Sc2CuSn (P4/mmm)
functional: DFT-PBEsol
conventional cell volume: 76.65 Å³
number of atoms in the cell: 4

Sn₈Se₅S₃ (Cm)
functional: rev-vdW-DF2
unit cell volume: 843.5 Å³
number of formula units Z: 2

HfSnS2Se2 (P3m1)
functional: rev-vdW-DF2
volume of the conventional unit cell (6 atoms): 144.8 Å³
volume per atom: 24.14 Å³

Mg₈Cd₁₅Zn₈PtO₃₂ (C2/m)
functional: r2SCANh
unit cell volume: 1435 Å³
number of formula units Z: 2

CdBeS₂ (Pna2₁)
functional: DFT-r2SCAN
unit cell volume (16 atoms): 305.8 Å³

LuBiO₄ (P2/c)
functional: DFT-r2SCAN
volume of the conventional unit cell: 151.6 Å³
number of formula units Z: 2
volume per atom: 12.63 Å³

YTaAs (I4/mmm)
functional: BEEF-vdW
cell volume: 247.4 Å³
number of atoms in the cell: 12
volume per atom: 20.62 Å³

AlTaS₄ (Cmmm)
functional: DFT-PBEsol
volume of the conventional unit cell (12 atoms): 233.0 Å³

Y₄Bi₃Te (I4/mmm)
functional: DFT-r2SCAN
volume of the unit cell: 496.3 Å³
number of formula units Z: 2

rock-salt YSb (Fm-3m)
functional: r2SCAN+SOC
cell volume: 239.6 Å³
number of atoms in the cell: 8

Au₂ZnGeS₄ (I4̄2m)
functional: LDA+U
unit cell volume (Z = 2): 321.4 Å³

LaIn (Imma)
functional: DFT-PBEsol
unit cell volume: 229.8 Å³
number of formula units Z: 4

Tl₂NbBr₂I₄ (I4/mmm)
functional: DFT-r2SCAN
unit cell volume (18 atoms): 661.5 Å³

Si2CGe (R3m)
functional: DFT-PBE
volume of the unit cell (hexagonal axes, 24 atoms): 372.1 Å³

YCrS₃ (Pnma)
functional: DFT-r2SCAN
unit cell volume: 363.6 Å³
number of atoms in the cell: 20

ZrOTe (P4/nmm)
functional: r2SCAN+rVV10
volume of the conventional unit cell: 119.5 Å³
number of atoms in the cell: 6

TaN (P63mc)
functional: CHGNet 0.3.0 (machine-learned potential)
remark: doubtful: it relaxed to a cell whose proportions differ from the given one's by over 8%
conventional cell volume: 53.13 Å³
number of formula units Z: 2

Pb(N₃)Cl (P2₁/m)
functional: DFT-r2SCAN
cell volume: 171.7 Å³
number of atoms in the cell: 10

MnS (Fm3̄m)
functional: SevenNet-0 (machine-learned potential)
remark: not the ground state
conventional cell volume (Z = 4): 134.7 Å³

TaIrPtNi (Pmmm)
functional: r2SCAN+rVV10
cell volume: 56.50 Å³
number of atoms in the cell: 4

Sn₂ZrSe₆ (R3̄)
functional: rVV10
cell volume (hexagonal axes): 728.7 Å³
number of atoms in the cell: 27

CrAs₂O₇ (P1)
functional: r2SCAN+U
cell volume V (10 atoms): 119.0 Å³

ScNbO₄ (I4₁/amd)
functional: SCAN
unit cell volume: 310.8 Å³
number of atoms in the cell: 24
volume per atom: 12.95 Å³

Si (Ia-3)
functional: SCC-DFTB (tight binding)
cell volume V: 296.3 Å³
number of atoms in the cell: 16

ordered CdSe₀.₅S₀.₅ (P3m1)
functional: r2SCAN+rVV10
conventional cell volume: 106.7 Å³
number of atoms in the cell: 4

double perovskite Ba₂NiMoO₆
functional: DFT-HSE06
volume of the unit cell (40 atoms): 520.5 Å³

Cu₃TaSe₄ (P4̄3m)
functional: DFT-PBEsol
unit cell volume: 173.7 Å³
number of formula units Z: 1

PtPd (I4₁/amd)
functional: PET-MAD-S 1.6 (machine-learned potential)
volume of the unit cell: 121.1 Å³
number of atoms in the cell: 8

VGeO₄ (Pmmm)
functional: DFT-r2SCAN
cell volume: 114.7 Å³
number of atoms in the cell: 12
volume per atom: 9.561 Å³

SrTa₂Si₂C (P4/mmm)
functional: rVV10
cell volume: 109.7 Å³
number of atoms in the cell: 6

Au2Al3Ga (Pn-3m)
functional: DFT-PBEsol
cell volume V: 217.2 Å³
number of atoms in the cell: 12

Pt₃Ag₄ (R3̄m)
functional: DFT-r2SCAN
conventional cell volume (hexagonal axes, Z = 3): 338.9 Å³